* Hg2 I1 Mg2 O6 [C2/m]: DFT-r2SCAN energy above hull 82 meV/atom, cohesive energy 3.32 eV/atom, states at Fermi level 0.05 per eV per atom, unenhanced Sommerfeld coefficient 1.2 mJ/(mol K²), density 6.40 g/cm³, formation energy with spin-orbit coupling -1.244 eV/atom
* F12 Pu2 Rb5 [C2/m]: r2SCAN+U energy above hull 28 meV/atom, states at Fermi level 0.50 per eV per atom, unenhanced Sommerfeld coefficient 22.4 mJ/(mol K²), density 5.03 g/cm³, states at Fermi level with spin-orbit coupling 0.55 per eV per atom
* Au2 Bi1 Sn1 [R-3m]: DFT-r2SCAN energy above hull 37 meV/atom, cohesive energy 3.13 eV/atom, states at Fermi level 0.43 per eV per atom, unenhanced Sommerfeld coefficient 4.04 mJ/(mol K²), density 12.39 g/cm³, formation energy with spin-orbit coupling -0.016 eV/atom
* Ta2AuAl [Pmmm]: DFT-r2SCAN energy above hull 85 meV/atom, cohesive energy 5.94 eV/atom, states at Fermi level 0.47 per eV per atom, unenhanced Sommerfeld coefficient 4.40 mJ/(mol K²), density 14.4 g/cm³, formation energy with spin-orbit coupling -0.234 eV/atom
* Hf2 In1 W1 [P4/mmm]: DFT-r2SCAN energy above hull 32 meV/atom, cohesive energy 5.95 eV/atom, states at Fermi level 0.46 per eV per atom, unenhanced Sommerfeld coefficient 4.36 mJ/(mol K²), density 13.63 g/cm³, formation energy with spin-orbit coupling -0.172 eV/atom
* Hf3V8Mo [P3m1]: DFT-r2SCAN energy above hull 52 meV/atom, cohesive energy 5.17 eV/atom, states at Fermi level 1.54 per eV per atom, unenhanced Sommerfeld coefficient 43.4 mJ/(mol K²), density 9.24 g/cm³, formation energy with spin-orbit coupling 0.002 eV/atom
* Bi4 Pd4 Sr3 [Immm]: r2SCAN+rVV10 energy above hull 41 meV/atom, cohesive energy 3.78 eV/atom, states at Fermi level 0.47 per eV per atom, unenhanced Sommerfeld coefficient 12.1 mJ/(mol K²), density 8.50 g/cm³, formation energy with spin-orbit coupling -0.674 eV/atom
* Hf2 N6 Ta1 Zr3 [C2/m]: DFT-r2SCAN energy above hull 92 meV/atom, cohesive energy 7.31 eV/atom, states at Fermi level 0.36 per eV per atom, unenhanced Sommerfeld coefficient 10.1 mJ/(mol K²), density 10.65 g/cm³, formation energy with spin-orbit coupling -1.769 eV/atom
* Al3 Au1 Co2 Zr3 [P-62m]: DFT-r2SCAN energy above hull 25 meV/atom, cohesive energy 5.09 eV/atom, states at Fermi level 0.21 per eV per atom, unenhanced Sommerfeld coefficient 4.41 mJ/(mol K²), density 7.33 g/cm³, formation energy with spin-orbit coupling -0.575 eV/atom
* Ag1 Al1 Zn2 [Pmm2]: DFT-r2SCAN energy above hull 43 meV/atom, cohesive energy 2.34 eV/atom, states at Fermi level 0.25 per eV per atom, unenhanced Sommerfeld coefficient 2.36 mJ/(mol K²), density 7.19 g/cm³
* Mn1 S8 Zr4 [F-43m]: DFT-r2SCAN energy above hull 14 meV/atom, cohesive energy 5.52 eV/atom, states at Fermi level 0.52 per eV per atom, unenhanced Sommerfeld coefficient 15.7 mJ/(mol K²), density 3.83 g/cm³
* Ag7 Cu2 [I4/mmm]: DFT-r2SCAN energy above hull 57 meV/atom, cohesive energy 3.04 eV/atom, states at Fermi level 0.26 per eV per atom, unenhanced Sommerfeld coefficient 5.58 mJ/(mol K²), density 10.19 g/cm³
* Ga3 V1 Zr4 [I4/mcm]: DFT-r2SCAN energy above hull 23 meV/atom, cohesive energy 5.04 eV/atom, states at Fermi level 0.55 per eV per atom, unenhanced Sommerfeld coefficient 10.48 mJ/(mol K²), density 6.85 g/cm³
* Ag1 In1 Pt1 Zr1 [F-43m]: DFT-r2SCAN energy above hull 90 meV/atom, cohesive energy 4.77 eV/atom, states at Fermi level 0.33 per eV per atom, unenhanced Sommerfeld coefficient 3.08 mJ/(mol K²), density 11.42 g/cm³, formation energy with spin-orbit coupling -0.600 eV/atom
* Nb9 Ni2 S6 [P-62m]: DFT-r2SCAN energy above hull 0.0 meV/atom, cohesive energy 5.89 eV/atom, states at Fermi level 0.39 per eV per atom, unenhanced Sommerfeld coefficient 15.5 mJ/(mol K²), density 6.17 g/cm³
* Ni2Co3S8 [P63mc]: DFT-r2SCAN energy above hull 98 meV/atom, cohesive energy 4.02 eV/atom, states at Fermi level 0.48 per eV per atom, unenhanced Sommerfeld coefficient 14.7 mJ/(mol K²), density 4.71 g/cm³